Computed values

La4RuSe2S [P2/m] / r2SCAN+rVV10 / ε_2^inter(0.5 eV): 25 / ε_2^inter(0.75 eV): 10 / ε_2^inter(1 eV): 5.3 / ε_2^inter(1.25 eV): 4.8 / ε_2^inter(1.5 eV): 7.5 / ε_2^inter(2 eV): 7.6
La4Bi2TeSe [P2/m] / r2SCAN+rVV10 / ε_2^inter(3 eV): 9.5 / ε_2^inter(5 eV): 8.8
Sr2In5Sn4 [C2/m] / r2SCAN / ε_2^inter(0.5 eV): 98 / ε_2^inter(0.75 eV): 69 / ε_2^inter(1 eV): 53 / ε_2^inter(1.25 eV): 42 / ε_2^inter(1.5 eV): 33 / ε_2^inter(2 eV): 26
Rh-Ir-Pt compound RhIr2Pt [R3m] / r2SCAN / ε_2^inter(3 eV): 14 / ε_2^inter(5 eV): 4.9
TiTaCo [Fmmm] / r2SCAN / ε_2^inter(0.5 eV): 121 / ε_2^inter(0.75 eV): 71 / ε_2^inter(1 eV): 46 / ε_2^inter(1.25 eV): 39 / ε_2^inter(1.5 eV): 36 / ε_2^inter(2 eV): 28
Mg-Nb-Ru-Ir compound MgNbRuIr [F-43m] / r2SCAN / ε_2^inter(0.5 eV): 30 / ε_2^inter(0.75 eV): 30 / ε_2^inter(1 eV): 32 / ε_2^inter(1.25 eV): 34 / ε_2^inter(1.5 eV): 32 / ε_2^inter(2 eV): 29
SrCu4Zn9 [I4/mcm] / r2SCAN / ε_2^inter(3 eV): 11 / ε_2^inter(5 eV): 4.4
Sr-Ag-Au-In compound SrAgAu2In [I-4m2] / r2SCAN / ε_2^inter(3 eV): 4.3 / ε_2^inter(5 eV): 4.7
silver gallium sulfide Ag2GaS3 [Imm2] / r2SCAN / ε_2^inter(3 eV): 1.5 / ε_2^inter(5 eV): 6.8
Pt-In-Ga compound Pt2InGa [Pmmn] / r2SCAN / ε_2^inter(0.5 eV): 32 / ε_2^inter(0.75 eV): 28 / ε_2^inter(1 eV): 16 / ε_2^inter(1.25 eV): 13 / ε_2^inter(1.5 eV): 17 / ε_2^inter(2 eV): 15
Mg-Rh-In compound Mg3Rh3In2 [Pmmm] / r2SCAN / ε_2^inter(0.5 eV): 71 / ε_2^inter(0.75 eV): 45 / ε_2^inter(1 eV): 28 / ε_2^inter(1.25 eV): 22 / ε_2^inter(1.5 eV): 18 / ε_2^inter(2 eV): 13
Pt-Au-Zn compound PtAuZn2 [Cmmm] / r2SCAN / ε_2^inter(0.5 eV): 33 / ε_2^inter(0.75 eV): 44 / ε_2^inter(1 eV): 43 / ε_2^inter(1.25 eV): 23 / ε_2^inter(1.5 eV): 14 / ε_2^inter(2 eV): 9.9